Within DFT (PBEsol), Hf2MoAu [P4/mmm] is found to have a lowest ω_opt(Γ) (< 0 if imaginary) of 85.44 cm-1.
Mo(110) on Al2O3(100) (β-gallia structure) was studied in r2SCAN+rVV10 with HSE06 band edges, where its electron barrier height equals 2.18 eV.
Within DFT (r2SCAN), Hf4NiP [P4/mcc] is found to have an unscreened Drude plasma energy of 3.00 eV, a minimum unscreened plasma energy over polarizations of 2.59 eV, a position of the lowest plasmon resonance of 19.16 eV, a plasmonic figure of merit −ε′/ε″ at 633 nm of 0.01, a percentage of solar radiation absorbed by an opaque slab of 41 % and a fraction of daylight transmitted by a 10-nm-thick film of 25 %.
Within G0W0 from r2SCAN, plus r2SCAN's shift by spin-orbit coupling, InF3 [R-3c] (on the r2SCAN structure) is found to have a theoretical band gap E_g of 8.56 eV. Experimentally, it has a band gap of 8.2 eV.
A neutral Au-on-Ni antisite in NiAuCu2Zn4 [R-3m] (32-atom cell, from the pure elements) was studied in r2SCAN+rVV10, where its ΔE_f equals 0.05 eV.
Y4Ru3Ag [P4/mmm] was studied in DFT (r2SCAN), where its bulk modulus B equals 99 GPa.
Within DD-PBE0, Sc2O3 [P63/mmc] is found to have a theoretical min. direct gap of 5.505 eV. In experiments on Sc2O3 (cubic, Ia-3), the band gap is 6.0 eV.
Y8Sb3Te4S [R-3m] was studied in r2SCAN+rVV10, where its Y-4d N(E_F) per eV per Y atom equals 0.60, its Sb-5s N(E_F) per eV per Sb atom equals 0.004, its Sb-5p N(E_F) per eV per Sb atom equals 0.071, its Te-5s N(E_F) per eV per Te atom equals 0.005, its Te-5p N(E_F) per eV per Te atom equals 0.074 and its S-3p N(E_F) per eV per S atom equals 0.028.
Free holes in SmRh3C [Pm-3m] was studied in r2SCAN + SOC (remark: The undoped crystal's own electrons and holes change the coefficient by 10 μV/K or more up to 10²⁰ per cm³ at 300 K, up to 10²¹ at 600 K and up to 10²¹ at 900 K, and the second set's often at heavier doping and lower temperature too. Those values, of which some even have their sign reversed, hang on the overlap, and on giving electrons and holes the same relaxation time. r2SCAN can close a real gap. In the DFT code and without spin-orbit coupling, HSE06 gives these bands no gap), where its maximum power factor per unit relaxation time (PF/τ) at 600 K equals 0.075 ×10¹⁰ W/(m K² s) and its maximum power factor per unit relaxation time (PF/τ) at 900 K equals 0.77 ×10¹⁰ W/(m K² s).
A 2D slab of CuTeSeCl [P21/c] (1 layer) was studied in r2SCAN+D4, where its energy of cleavage equals 0.31 J/m2.
MgHg3Te4 [Amm2] was studied in DFT (r2SCAN) (remark: without LO-TO splitting), where its ω_max(Γ) equals 245 cm-1.
Within r2SCAN+rVV10, AgGa4Se7 [Pmn21] is found to have a magnetic moment of 0.08 μB per atom.
K2NpPuS4 [P2/m] was studied in r2SCAN+rVV10, where its N_v at room temperature equals 4.4e+19 cm⁻³, its E(VB) − E(VB−1) in the spin channel of the valence-band maximum equals 0.33 eV and its depth of the opposite-spin valence-band top below the VBM equals 2.30 eV.
Within DFT (r2SCAN), Hf6CoS2 [P-62m] is found to have an enthalpy of formation of -0.72 eV atom⁻¹.
Within hybrid DFT (HSE06), Mg4Pt2PdAu [R-3m] is found to have an enthalpy of formation of -0.84 eV atom⁻¹.
Within r2SCAN+rVV10 with HSE06 band edges, Se on the Zn site in CdZnSe2 [Cm] (site 2a at 0.75 0 0.24) (remark: further charges may be stable) is found to have a number of unpaired electrons (q = +2) of 0.00, a number of unpaired electrons (q = +1) of 1, a number of unpaired electrons (q = 0) of 0.00 and a number of unpaired electrons (q = -2) of 0.00.